First-principles data

At the r2SCAN+U level, CdMoSbO₆ [P4₂nm] shows a mean spins with what they induce (Mo) of 1 μB.
At the r2SCAN meta-GGA level, C₁₆H₁₂FeN₆S₄ [P2₁/c] shows a mean spins with what they induce (Fe) of 4.1 μB.
At the r2SCAN+U level, PtCrTaO6 [P42nm] shows a mean spins with what they induce (Cr) of 3 μB.
At the r2SCAN meta-GGA level, CrPtB (chromium platinum boride) [Cmcm] shows a mean spins with what they induce (Cr) of 2.49 μB.
At the r2SCAN meta-GGA level, the Ni-Cu compound NiCu [Pnma] shows a mean spins with what they induce (Ni) of 0.51 μB.
According to r2SCAN meta-GGA, AgSbAsO₆ [C2/c] has a mean spins with what they induce (Ag) of 1 μB.
At the r2SCAN+U+rVV10 level, WMo₂Br₁₂ (tungsten molybdenum bromide) [P3̄1m] shows a mean spins with what they induce (Mo) of 3 μB.
At the r2SCAN meta-GGA level, KBa₃RuO₆ (potassium barium ruthenium oxide) [R3̄c] shows a mean spins with what they induce (Ru) of 3 μB.
According to r2SCAN meta-GGA, Sr₃Mn₂Cu₂As₄ (strontium manganese copper arsenide) [P3̄m1] has a mean spins with what they induce (Mn) of 4.68 μB.
According to r2SCAN meta-GGA, Mn4CoRu [Cmmm] has a mean spins with what they induce (Co) of 1.55 μB.
According to r2SCAN meta-GGA, the Hf-Mn-Au compound Hf₃Mn₂Au [P4/mmm] has a mean spins with what they induce (Mn) of 2.06 μB.
At the r2SCAN meta-GGA level, the Ta-Ni-Pt compound TaNi₄Pt [F4̄3m] shows a mean spins with what they induce (Ni) of 0.21 μB.
According to r2SCAN meta-GGA, the Nb-V-Al compound NbV₂Al [Fm3̄m] (remark: may be wrong, to judge by measurements) has a mean spins with what they induce (V) of 2.08 μB.
At the r2SCAN meta-GGA level, the Co-Zn-Al compound Co₂ZnAl [P4/mmm] (remark: The state that began with all its spins parallel has lost its moments, and lies 13 meV per spin above this order in r2SCAN, which is far less than parallel spins do in the model. So its spins don't follow the model, and none of these values can be relied on) shows a mean spins with what they induce (Co) of 0.61 μB.
According to r2SCAN+U, EuI₂ (europium iodide) [Pnma] has a mean spins with what they induce (Eu) of 6.96 μB.
According to r2SCAN meta-GGA, Ca2RuO4 [I4/mmm] has a mean spins with what they induce (Ru) of 1.99 μB.